Calculations on interstitial Ni in AgHg2AlSe4 [I-42m] with r²SCAN+rVV10, against HSE06's band edges yield a deepest defect level measured from the nearest band edge of 0.31 eV.
Calculations on H at an interstitial site (Hᵢ) in Ag2 Hg1 S3 Si1 Te1 [Cm] with r²SCAN+rVV10, against HSE06's band edges yield a deepest defect level measured from the nearest band edge of 0.34 eV, a donor CTL below the CB minimum of 0.34 eV, an acceptor level above the VBM of 0.76 eV and a H⁺ interstitial formation energy at the valence band edge of 0.70 eV.
Calculations on N on O's site in Cu2O [Pn-3m] with r²SCAN, against HSE06's band edges yield a deepest defect level measured from the nearest band edge of 0.50 eV and a dopant acceptor ionisation energy from the valence-band edge of 0.50 eV.
Calculations on Al at an interstitial site (Alᵢ) in Hf1 O4 Ti1 [P2₁2₁2] with r²SCAN, against HSE06's band edges yield a deepest defect level measured from the nearest band edge of 0.72 eV.